## Mg6PtAg5 (Cmmm)
r2SCAN meta-GGA results
ε′(633 nm): -14
imaginary part of the dielectric constant at a wavelength of 633 nm: 13